Computed values

C2H6SeSCl2 (space group P21) / r2SCAN+rVV10 shifted to the HSE06 gap / RI (long-wavelength limit) 1.96 / clamped-ion dielectric permittivity ε(∞) 3.85 / real refractive index (589 nm) 2.04 / birefringence Δn at long wavelengths 0.336 / birefringence (λ = 589 nm) 0.391 / Abbe no. 17
Li2HfWO6 (space group R3) / Boltzmann equation in the hybrid HSE06 / relative coherence contribution to the lattice thermal conductivity at 300 K (BTE, HSE06) 10.43 % / highest-to-lowest directional ratio of lattice thermal conductivity κ_l at 300 K obtained by solving the BTE with HSE06 1.27 / lowest principal lattice thermal conductivity (LTC) at 300 K from an HSE06 phonon BTE calculation 3.92 W/m-K / mean phonon Γ/ω (HSE06, 300 K) 3.7 % / directionally averaged HSE06 κ_L at 300 K 4.27 W/m-K